compound, symmetry, system, functional, maximum dynamically screened moment of a d shell in the paramagnetic state [μB], highest instantaneous on-site magnetic moment of the d electrons [μB]
A15 V₃Au, "Pm3̄n, cubic", "Sb atom occupying an Au lattice site (Sb_Au), 12.5% Sb", PBEsol+DMFT, 0.525, 1.984